Simulation summary

K2Au (space group Fm-3m, No. 225) | r²SCAN | unit cell volume (Z = 4) 500.0 Å³
Ga6AlN2As5 (space group Cm) | PBEsol+D3(BJ) | unit cell volume (28 atoms) 521.2 Å³
Cu10Cd3Zn2Sn5S20 (space group C2, No. 5) | r²SCAN | unit cell volume (80 atoms) 1650 Å³ | volume per atom 20.63 Å³
Ca2PbHfSi2O10 (space group P-1) | r²SCAN | unit cell volume (16 atoms) 205.8 Å³
CsRb3Au2HCl (space group Pm, No. 6) | r²SCAN | unit cell volume 308.1 Å³ | number of atoms in the cell 8
K2Zn3GeP4 (space group C222, No. 21) | r2SCAN+rVV10 | unit cell volume (20 atoms) 430.6 Å³
VNbO4 (space group Pc, No. 7) | PBE | unit cell volume 134.7 Å³ | number of atoms in the cell 12 | volume per atom 11.22 Å³
Ba4Co6O13 (space group I-43m, No. 217) | r2SCAN+U | unit cell volume 835.8 Å³ | number of formula units Z 2
rock salt PbSe | revPBE+D3 | unit cell volume 228.1 Å³ | number of formula units Z 4 | volume per atom 28.51 Å³
W2Co9Ni12B6 (space group Fm-3m, No. 225) | PBE | unit cell volume (Z = 4) 1141 Å³ | volume per atom 9.840 Å³
ScNi4B2 (space group C2/c) | r²SCAN | unit cell volume 302.4 Å³ | number of atoms in the cell 28
NdRuBr (space group P-3m1, No. 164) | vdW-DF-cx | unit cell volume (Z = 2) 164.5 Å³